DFT results

[r2SCAN] K2SnTe3 (space group Cmce, no. 64): unit-cell volume = 1781 Å³, number of formula units Z = 8